DFT results

Compound  Symmetry  Functional  Remark  Result
monoclinic CsWO4H  P21  r²SCAN  -  total magnetic moment per formula unit 0.00 μB
tetragonal V3O4  I41/amd  r2SCANh  -  total spin moment 0.00 μB/formula unit
monoclinic K2O2F2  P21/c  r²SCAN  -  total magnetic moment 1.00 μB per formula unit
KSnSb  P63mc  HSE  -  magnetic moment 0.00 μB/formula unit
orthorhombic WNbB  Cmcm  r²SCAN  -  total spin moment 0.00 μB per formula unit
cubic TiHf3C4  Pm-3m  r²SCAN  -  magnetic moment 0.00 μB/formula unit
hexagonal VFeN2  P63/mmc  r²SCAN  -  magnetic moment per formula unit 4.0 μB
Ba2LaTi3H3O6  P63/mmc  r²SCAN  -  total magnetic moment 0.00 μB/formula unit
cubic TlRuBa2O6  Fm-3m  rSCAN  not the ground state  total magnetic moment 3.0 μB/formula unit
AlRu2O6  P321  r²SCAN  -  net magnetic moment per f.u. 0.00 μ_B
trigonal Ni4TiGeRe4Te2O28  P312  r2SCAN+U+rVV10  -  magnetic moment 0.00 μB/formula unit
rock-salt mercury sulfide  Fm-3m  r²SCAN  -  net magnetic moment 0.00 μB/formula unit